1. AsNa (P2₁/c): r²SCAN with independent particles and HSE06's gap theoretical maximum solar cell efficiency for a film 100 nm thick 22.9 %